Computed values

| compound | method | unit-cell volume (Z = 1) [Å³] |
|---|---|---|
| L12 NiAu3 | optB86b-vdW | 63.31 |